DFT results

monoclinic SnInF₃ [Cm] / DFT-r2SCAN (remark: signs depend on the cell's orientation) / d12 coefficient for second-harmonic generation: 11.1 pm/V / d32 coefficient for second-harmonic generation: -7.61 pm/V / d33 coefficient for second-harmonic generation: 6.71 pm/V / d13 coefficient for second-harmonic generation: 5.04 pm/V / d31 coefficient for second-harmonic generation: -2.20 pm/V / d11 coefficient for second-harmonic generation: -0.63 pm/V